Computed values

Co3Cr4(PO4)6 (space group P-1) by r²SCAN+U => F_vib(50 K) 93 meV per atom, F_vib(100 K) 92 meV per atom, F_vib(200 K) 86 meV per atom, F_vib(298 K) 74 meV per atom, F_vib(600 K) 7 meV per atom, F_vib(1000 K) -134 meV per atom
Ca3CuIrO6 (space group C2/c) by DFT-r2SCAN => F_vib(50 K) 58 meV per atom, F_vib(100 K) 56 meV per atom, F_vib(200 K) 46 meV per atom, F_vib(298 K) 28 meV per atom, F_vib(600 K) -65 meV per atom, F_vib(1000 K) -246 meV per atom
MnPd2 (space group #62) by DFT-r2SCAN => F_vib(50 K) 27 meV per atom, F_vib(100 K) 24 meV per atom, F_vib(200 K) 4 meV per atom, F_vib(298 K) -28 meV per atom, F_vib(600 K) -167 meV per atom, F_vib(1000 K) -411 meV per atom
Ti6Ge5 (space group #72) by DFT-r2SCAN => F_vib(50 K) 38 meV per atom, F_vib(100 K) 35 meV per atom, F_vib(200 K) 21 meV per atom, F_vib(298 K) -4 meV per atom, F_vib(600 K) -121 meV per atom, F_vib(1000 K) -336 meV per atom
BiSb2Te3 (space group #164) by r²SCAN+rVV10 => F_vib(50 K) 14 meV per atom, F_vib(100 K) 6 meV per atom, F_vib(200 K) -27 meV per atom, F_vib(298 K) -72 meV per atom, F_vib(600 K) -255 meV per atom, F_vib(1000 K) -558 meV per atom
Ca2CoNbO6 (space group P21/c) by r²SCAN+U => F_vib(50 K) 68 meV per atom, F_vib(100 K) 67 meV per atom, F_vib(200 K) 60 meV per atom, F_vib(298 K) 45 meV per atom, F_vib(600 K) -35 meV per atom, F_vib(1000 K) -197 meV per atom
Zr3Pd4Bi4 (space group #121) by DFT-r2SCAN => F_vib(50 K) 23 meV per atom, F_vib(100 K) 18 meV per atom, F_vib(200 K) -6 meV per atom, F_vib(298 K) -42 meV per atom, F_vib(600 K) -194 meV per atom, F_vib(1000 K) -457 meV per atom
CaB4O6F2 (space group #2) by DFT-r2SCAN => F_vib(50 K) 115 meV per atom, F_vib(100 K) 113 meV per atom, F_vib(200 K) 106 meV per atom, F_vib(298 K) 94 meV per atom, F_vib(600 K) 31 meV per atom, F_vib(1000 K) -101 meV per atom